Calculated properties

[r2SCAN+rVV10] BaCdSbF [P4/nmm, No. 129], (1 0 2) surface, top layer CdF, then Sb: offset of occupied surface levels above the VB edge = 0.21 eV, directionally averaged tensile surface stress = 0.5 N/m
[r2SCAN] double perovskite Ba2CaTeO6, (1 1 0) surface, top layer 2 O, then Ba2CaTeO2: offset of occupied surface levels above the VB edge = 0.44 eV, unoccupied surface-state depth (Ec − Ess) = 0.72 eV, directionally averaged tensile surface stress = 0.0 N/m
[r2SCAN] Na2TiGeO5 [P4/nmm, No. 129], (1 0 0) surface, top layer half a plane of Na, then O: offset of occupied surface levels above the VB edge = 0.43 eV, unoccupied surface-state depth (Ec − Ess) = 0.12 eV, directionally averaged tensile surface stress = 1.9 N/m
[r2SCAN] La2O2(SO4) [C2/c], (20-1) surface, ending in 2 O over O: offset of occupied surface levels above the VB edge = 0.27 eV, unoccupied surface-state depth (Ec − Ess) = 0.12 eV, directionally averaged tensile surface stress = 1.9 N/m